Simulation summary

We ran r²SCAN+rVV10 on CsAsCl4 (space group P2_1, #4) and found that its hole eff. mass (b direction) is 1.4 m₀, its hole effective mass at 7° from [101] is 8.3 m₀ and its hole effective mass at 7° from [10−1] is 49 m₀.

When RbKH2Cl4 (space group I422, #97) is calculated with r2SCAN, the effective hole mass parallel to the ab plane is 1.3 m₀ and the m_h* (∥ c) is 33 m₀.

We ran r2SCAN on the silver copper aluminum sulfide AgCuAl2S4 (space group I-42m, #121) and found that its effective hole mass parallel to the ab plane is 1.6 m₀ and its m_h* (∥ c) is 1.2 m₀.

When banalsite (Na2BaAl4Si4O16) (space group Iba2, #45) is calculated with r2SCAN, the m_h* (∥ c) is 8.4 m₀, the a-axis hole mass m_h,a is 8.8 m₀ and the hole eff. mass (b direction) is 23 m₀.

We ran r²SCAN+rVV10 on Ag2PbNpBr8 (space group P-1) and found that its hole effective mass at 17° from [1−10] is 0.76 m₀, its hole effective mass at 20° from the normal to the ab plane is 0.92 m₀ and its hole effective mass at 11° from [110] is 14 m₀.

When the thallium zinc beryllium fluoride TlZnBe3F9 (space group P-6c2, #188) is calculated with r2SCAN, the effective hole mass parallel to the ab plane is 17 m₀ and the m_h* (∥ c) is 3.6 m₀.

When RbLiMg(BH4)4 (space group Aea2, #41) is calculated with r2SCAN, the a-axis hole mass m_h,a is 4.2 m₀, the hole eff. mass (b direction) is 6.2 m₀ and the m_h* (∥ c) is 9.4 m₀.

We ran r2SCAN on CuPO4 (space group C2/c) and found that its hole effective mass at 7 degrees from the crystallographic a direction is 2.5 m₀, its hole eff. mass (b direction) is 3.5 m₀ and its hole effective mass at 7° from the normal to the ab plane is 8.2 m₀.